Simulation summary

- C16H12O10 (space group P-1): HSE06 calculated least direct gap 3.68 eV, calculated band gap with spin-orbit coupling 3.66 eV
- AlB2-type ZrB2 (space group P6/mmm): r²SCAN density 6.07 g/cm³, energy above competing phases -279 meV/atom, cohesive energy 7.09 eV/atom, states at Fermi level 0.09 per eV per atom [experiment: density = 6.09 g/cm³ (X-ray density), cohesive energy = 7.11 eV per atom (hexagonal, atomization energy from thermochemical data at 298 K)]
- CsRbHgTe (space group I-4m2): AK13 calculated band gap 3.2 eV
- RbAuBr₃ (space group C2/m), negative charge carriers (e⁻): HSE06+SOC highest power factor over relaxation time (300 K) 11 ×10¹⁰ W/(m K² s), highest power factor over relaxation time (600 K) 19 ×10¹⁰ W/(m K² s), highest power factor over relaxation time (900 K) 27 ×10¹⁰ W/(m K² s)
- TaAu₃Zn₂ (space group P4/mmm): r²SCAN states at Fermi level with spin-orbit coupling 0.34 per eV per atom
- La₂ZnO₄ (space group C2/m), La 3d5/2 core level: HSE06 binding energy from the valence band top 826.75 eV
- Ta2MnAl3 (space group R-3m): r²SCAN field gradient Vzz (Ta) 4.38 ×10²¹ V/m², field gradient's asymmetry (Ta) 0.07, quadrupole coupling size (Ta) 336 MHz, highest NQR line (Ta) 72.0 MHz, field gradient Vzz (Mn) -0.32 ×10²¹ V/m², field gradient's asymmetry (Mn) 0.96
- Ba₂CuSn₃ (space group Fmmm), neutral Ba vacancy defect (Vac_{Ba}) (next to 4 Cu and 8 Sn), 24-atom supercell: SOGGA density of states within about 0.4 eV of the Fermi level 0.487 states/eV per atom
- Y₄Se₅S (space group P-1): r²SCAN formation energy -2.2 eV per atom
- Rb₂EuMgBi₂ (space group P-4m2): r2SCAN+rVV10 nearest neighbours (Eu–Bi) 3.18 Å, nearest neighbours (Mg–Bi) 3.18 Å, nearest neighbours (Rb–Bi) 3.80 Å
- K₄CuAgAs₂ (space group C2/m): r2SCAN+rVV10 highest phonon frequency 278 cm-1, highest longitudinal phonon frequency at gamma 278 cm-1, mean phonon frequency 115 cm-1, Debye temperature of the mean phonon frequency 220 K, widest phonon gap 41 cm-1, zero point energy 21.4 meV/atom
- MgPdSi(001) slab (space group P2₁/c), Pd termination above Mg: r²SCAN work function 4.1 eV
- SrLaCoH₆(110) slab (space group F-43m), thickness t = 10.3 Å: rMS-RPBEl (remark: doubtful: it includes the strain energy of another functional's geometry) surface energy 0.6 J/m²
- Ag₂HgGaF₆ (space group C2/m): HSE06 (remark: doubtful: it relaxed to a cell whose proportions differ from the given one's by over 8%) lowest optical phonon at the zone centre (negative if imaginary) -38.91 cm⁻¹
- LaAuAl₂ (space group Cmcm): r²SCAN absorption of a small sphere in water (400 to 700 nm) 12 μm²/μm³, absorption of a small sphere in water (700 to 1350 nm) 3.7 μm²/μm³
- Sn2GePb5 (space group Cmm2), +3% biaxial strain in the (001) plane, other dimensions held: HSE03 density of states within about 0.2 eV of the Fermi level 0.191 states/eV per atom, energy relative to the unstrained cell 14.90 meV/atom, mean in-plane stress, positive in tension 1.959 GPa
- TiS₃ (001)/AgScSe₂ (10-10) stack: r2SCAN+rVV10 work of separation 0.27 J/m², shortest distance across 3.47 Å, interface dipole -0.09 eV
- Li₂InBi (space group Fm-3m): r2SCAN+rVV10 formation energy -0.4 eV per atom
- Rb₂Sc₂F₄Br₃Cl (space group I4mm), (001)-plane biaxial strain: -4.5%, cell clamped out of plane: AM05 calculated smallest direct gap 3.606 eV
- RbBrF₂ (space group R-3m): r2SCAN-L calculated band gap 2.9 eV
- Al₇O₂F₁₇ (space group C2): r²SCAN density 3.59 g/cm³, energy above competing phases 63 meV/atom, cohesive energy 5.49 eV/atom
- Ru5Rh7 (space group P2/m), neutral He interstitial, 24-atom cell: PBEsol density of states within about 0.4 eV of the Fermi level 1.015 states/eV per atom
- HfV₃CN₃ (space group Amm2): r²SCAN density of states within about 0.2 eV of the Fermi level 0.523 states/eV per atom
- AsSe₂ (space group C2), substitutional Cl impurity at the Se site (Cl_{Se}), Wyckoff 4c, x = 0.17, y = 0.79, z = 0.85, in the chemical potential limit that most favors the defect: r2SCAN+rVV10 with HSE06 band edges formation energy with Fermi level in mid gap 0.95 eV
- Ga₃VO₇ (space group R3m), hole-type charge carriers: r2SCAN+SOC highest power factor over relaxation time (300 K) 16 ×10¹⁰ W/(m K² s), highest power factor over relaxation time (600 K) 26 ×10¹⁰ W/(m K² s), highest power factor over relaxation time (900 K) 29 ×10¹⁰ W/(m K² s)
- HfTi₂Si₃ (space group C2/c): PBEsol density of states within about 0.4 eV of the Fermi level 0.412 states/eV per atom, energy relative to the C2 order -0.423 meV/atom
- C8H17NO2 (space group P21): HSE06 calculated band gap 6.7 eV
- Cr₂RhTe₄ (space group Fdd2): r²SCAN net magnetic moment 1.0 μB per atom
- MgNbZn₂ (space group P4/mmm): r²SCAN bulk modulus 98 GPa
- BiSbS₃ (space group Pnma), negative charge carriers (e⁻): r2SCAN+SOC (remark: The undoped crystal's own electrons and holes change the coefficient by 10 μV/K or more up to 10¹⁸ per cm³ at 900 K, and the second set's often at heavier doping and lower temperature too. Those values hang on the gap, and on giving electrons and holes the same relaxation time. r2SCAN usually makes a gap too narrow. HSE06 gives these bands a gap of 1.39 eV) highest power factor over relaxation time (300 K) 6.4 ×10¹⁰ W/(m K² s), highest power factor over relaxation time (600 K) 13 ×10¹⁰ W/(m K² s), highest power factor over relaxation time (900 K) 17 ×10¹⁰ W/(m K² s)
- Sc₃Ru₄Al (space group Pmmm): r²SCAN interband ε2 (0.5 eV) 100, interband ε2 (0.75 eV) 51, interband ε2 (1 eV) 25, interband ε2 (1.25 eV) 15, interband ε2 (1.5 eV) 11, interband ε2 (2 eV) 6.4
- Mo₄Ga₂₀Te (space group I4/m): r²SCAN states at the Fermi level per eV per atom of its element (Mo 4d) 0.56, states at the Fermi level per eV per atom of its element (Ga 4s) 0.033, states at the Fermi level per eV per atom of its element (Ga 4p) 0.20, states at the Fermi level per eV per atom of its element (Te 5s) 0.013, states at the Fermi level per eV per atom of its element (Te 5p) 0.24